First-principles data

RhVNb6 (space group Pm-3) was studied in r2SCAN, where its ε_2 at 0.5 eV excluding the intraband (Drude) term equals 111, its ε_2 at 0.75 eV excluding the intraband (Drude) term equals 78, its ε_2 at 1 eV excluding the intraband (Drude) term equals 70, its ε_2 at 1.25 eV excluding the intraband (Drude) term equals 57, its ε_2 at 1.5 eV excluding the intraband (Drude) term equals 45 and its ε_2 at 2 eV excluding the intraband (Drude) term equals 36. Within r²SCAN + spin-orbit coupling, RhSbS (space group P2_13) (remark: The undoped crystal's own electrons and holes change the coefficient by 10 μV/K or more up to 10¹⁸ per cm³ at 900 K, and the second set's often at heavier doping and lower temperature too. Those values hang on the gap, and on giving electrons and holes the same relaxation time. r2SCAN usually makes a gap too narrow. HSE06 gives these bands a gap of 1.43 eV) is found to have a Seebeck coefficient S (undoped, DOS scattering, 600 K) of 798 μV K⁻¹ and a Seebeck coefficient S (undoped, DOS scattering, 900 K) of 486 μV K⁻¹.